{"formula": "monoclinic GeN₄Si₂", "sg": "P2₁/m", "xc": "MACE-MPA-0 (machine-learned potential)", "unit cell volume [Å³]": 157.5, "number of formula units Z": 2, "volume per atom [Å³]": 11.25}
{"formula": "PbSb", "sg": "Fm-3m", "xc": "PET-OMat-S (machine-learned potential)", "unit cell volume (Z = 4) [Å³]": 258.3, "volume per atom [Å³]": 32.29}
{"formula": "La2IrIn8", "sg": "P4/mmm", "xc": "PBEsol", "volume of the unit cell [Å³]": 268.2, "number of atoms in the cell": 11}
{"formula": "hexagonal P₃Ta₂V", "sg": "P6̄", "xc": "r2SCAN+rVV10", "unit cell volume (6 atoms) [Å³]": 101.0}
{"formula": "cubic GeSi₇", "sg": "P4̄3m", "xc": "GFN1-xTB (tight binding)", "unit cell volume [Å³]": 178.3, "number of formula units Z": 1}
{"formula": "ZrO2", "sg": "P42/nmc", "xc": "LDA", "cell volume V (Z = 2) [Å³]": 65.08, "volume per atom [Å³]": 10.85}
{"formula": "rhombohedral CClLa₂", "sg": "R3̄m", "xc": "r²SCAN", "volume of the unit cell (hexagonal axes, Z = 3) [Å³]": 284.2, "volume per atom [Å³]": 23.68}
{"formula": "trigonal Se₂V", "sg": "P3̄m1", "xc": "LDA", "remark": "not the ground state", "cell volume V (Z = 1) [Å³]": 54.47}
{"formula": "RbTbSe2", "sg": "R-3m", "xc": "PBEsol", "volume of the conventional unit cell (hexagonal axes, Z = 3) [Å³]": 357.8, "volume per atom [Å³]": 29.82}
{"formula": "hexagonal AsCs₃", "sg": "P6₃cm", "xc": "BEEF-vdW", "volume of the conventional unit cell [Å³]": 1270, "number of atoms in the cell": 24}
{"formula": "cubic Bi₂Ni", "sg": "Fm3̄m", "xc": "r2SCAN+rVV10", "unit cell volume [Å³]": 285.2, "number of formula units Z": 4}
{"formula": "monoclinic Ge₂Se₃Sn", "sg": "Cm", "xc": "PBEsol", "unit cell volume [Å³]": 280.9, "number of atoms in the cell": 12}